Simulation summary

| compound | space group | system | functional | remark | result |
|---|---|---|---|---|---|
| trigonal InGaSSe | P3m1 | - | PET-OMAD-S+D3(BJ) (machine-learned potential) | - | atomic volume 23.3 A^3/atom |
| rhombohedral Nb2V3Al | R-3m | -2.4% equibiaxial strain in (11-20) | r2SCAN meta-GGA | - | atomic volume 14.9 A^3/atom |
| trigonal BaAlAsPO8 | P3m1 | [1-100]–[0001] shear strain: +3.6% | AM05 | - | average DOS within approximately ±0.4 eV of the Fermi level 0.523 states/eV per atom |
| orthorhombic TaWCo3Ni3 | Amm2 | - | HSE06 hybrid DFT | - | atomic volume 11.4 A^3/atom |
| hexagonal KZnSb | P-6m2 | - | HSE06 hybrid DFT | - | computed Eg 1.24 eV |
| HfZrO4 | Pc | (H_{i}–V_{Hf}) defect complex, chemically ordered alloy | r2SCAN meta-GGA | the host may rearrange around v_Hf–H_i(0); the host may rearrange around v_Hf(-1); v_Hf can rearrange into a lower defect | binding energy Eb (> 0 is attractive) for V_{Hf}′ + H_{i}^• ⇌ (V_{Hf}–H_{i})^× 1.43 eV |
| VPt8 | I4/mmm | (301) surface, ending in VPt8 over VPt8 | r2SCAN meta-GGA | - | E_surf 1.83 J m-2 |
| cubic ZrTi2H4 | Fd-3m | - | r2SCAN meta-GGA | - | magnetic moment per atom 0.00 μB per atom |
| ZrPt9In2 | P4/mmm | - | r2SCAN meta-GGA | - | average Bader volume of Zr 11.3 Å^3; average Bader volume of Pt 17.5 Å^3; average Bader volume of In 12.9 Å^3 |
| rhombohedral K2Zn3RuF12 | R-3m | - | r2SCAN meta-GGA | - | magnetization 0.083 T |
| orthorhombic LuRhO3 | Pnma | - | r2SCAN meta-GGA | - | atomic volume 11.1 A^3/atom |
| Nd4Rh4Ge3 | C2/c | - | r2SCAN meta-GGA | - | elastic tensor component C46 9.0 GPa |